Calculated properties

According to GGA-PBEsol, Ti5Al2CN2 (space group R-3m) has a unit cell volume (hexagonal axes, 30 atoms) of 373.4 Å³.

According to LDA+U, tetragonal GeOS (space group P4/nmm) has a cell volume V of 78.52 Å³, a number of atoms in the cell of 6 and a volume per atom of 13.09 Å³.